First-principles data

Re2MoS4SeTe in Cm, monoclinic / r2SCAN+D3(BJ) / conventional cell volume: 350.2 Å³ / number of formula units Z: 2 / volume per atom: 19.45 Å³
Ti4GaSn in C2/m / r2SCAN / conventional cell volume (12 atoms): 206.3 Å³
Mg3FeRh4 in Pmmm, orthorhombic / r2SCAN / conventional cell volume: 114.7 Å³ / number of formula units Z: 1
Ti3S5Te in P31m, trigonal / r2SCAN+D3(BJ) / conventional cell volume (Z = 1): 186.5 Å³
zincblende SiGe / r2SCAN / conventional cell volume: 171.7 Å³ / number of formula units Z: 4
Ca3ZnAl6O13 in R3m, rhombohedral / r2SCAN / conventional cell volume (hexagonal axes): 972.9 Å³ / number of atoms in the cell: 69 / volume per atom: 14.10 Å³
Ta2MnRu in P4/mmm, tetragonal / r2SCAN / conventional cell volume: 59.73 Å³ / number of atoms in the cell: 4
LuBiO3 in R-3 / r2SCAN / conventional cell volume (hexagonal axes): 446.3 Å³ / number of formula units Z: 6
VPd2Cu in P4/mmm, tetragonal / HSE06 / conventional cell volume (Z = 1): 54.56 Å³ / volume per atom: 13.64 Å³
GeBi2Te4 in I-4m2, tetragonal / PBE / conventional cell volume: 476.0 Å³ / number of atoms in the cell: 14
HgSnZn2Te4 in I-4, tetragonal / LDA / conventional cell volume (16 atoms): 509.4 Å³
ZrTi2Si2 in P4/mbm, tetragonal / r2SCAN / conventional cell volume: 163.0 Å³ / number of atoms in the cell: 10
VMo3Ge4Si4 in Imm2 / PBE / conventional cell volume (Z = 2): 343.0 Å³
HfZr3Ni2 in P4mm, tetragonal / r2SCAN / conventional cell volume: 110.0 Å³ / number of atoms in the cell: 6
RuTeCl in P-1, triclinic / r2SCAN+rVV10 / conventional cell volume (6 atoms): 132.3 Å³
BiFe2AlO6 in R3, rhombohedral / PET-OMat-S (machine-learned potential) / conventional cell volume (hexagonal axes, 30 atoms): 343.2 Å³